DFT results

compound  space group  system  theory  work of adhesion W_ad on Zn(0001) (r2SCAN) [J/m2]
Fe3 Ge1 Mn2  P63/mmc  partner: Zn(0001), face: (0 0 1)  r2SCAN meta-GGA  2.88